{"compound": "Fm-3m TbAs(100) on F-43m GaAs(110)", "method": "r2SCAN+rVV10 with HSE06 band edges", "remark": "this method failed a lab check: a barrier's change between two metals on one substrate; 4f levels left out", "n-type barrier height [eV]": 0.739, "p-type barrier height [eV]": 0.567}
{"compound": "P63/mmc Lu(10-10) on C2/c SrGa4O7(110)", "method": "r2SCAN+rVV10 with HSE06 band edges", "remark": "this method failed a lab check: a barrier's change between two metals on one substrate", "n-type barrier height [eV]": 0.08, "p-type barrier height [eV]": 4.29}
{"compound": "tetragonal Pd₄Se(001) on a cubic NaCl(100) substrate", "method": "r2SCAN+rVV10 with HSE06 band edges", "remark": "this method failed a lab check: a barrier's change between two metals on one substrate", "n-type barrier height [eV]": 2.67, "p-type barrier height [eV]": 4.02}
{"compound": "P63/mmc Mg(10-11) on P21/m HfS3(001)", "method": "r2SCAN+rVV10 with HSE06 band edges", "remark": "this method failed a lab check: a barrier's change between two metals on one substrate", "n-type barrier height [eV]": 0.03, "p-type barrier height [eV]": 1.91}
{"compound": "Ce(001) on ThO2(111) (fluorite structure)", "method": "r2SCAN+rVV10 with HSE06 band edges", "n-type barrier height [eV]": 1.36}
{"compound": "body-centered cubic Mo(110) on a triclinic CaGe₂O₅(010) substrate", "method": "r2SCAN+rVV10 with HSE06 band edges", "remark": "this method failed a lab check: a barrier's change between two metals on one substrate", "n-type barrier height [eV]": 0.428, "p-type barrier height [eV]": 4.24}
{"compound": "YRh₅/AlGaN₂(101̄0) interface", "method": "r2SCAN with HSE06 band edges", "remark": "this method failed its lab check", "n-type barrier height [eV]": 1.94, "p-type barrier height [eV]": 2.24}
{"compound": "AuGa on CdSe(0001)", "method": "r2SCAN with HSE06 band edges", "remark": "this method failed its lab check", "n-type barrier height [eV]": -0.04, "p-type barrier height [eV]": 1.46}